Bi2 Se1 Te1 [P3m1, #156]; r2SCAN+rVV10; unit cell volume 389.2 Å³; number of formula units Z 3
Al1 Au2 B1 S4 [I-4, #82]; r2SCAN+rVV10; cell volume (16 atoms) 289.9 Å³; volume per atom 18.12 Å³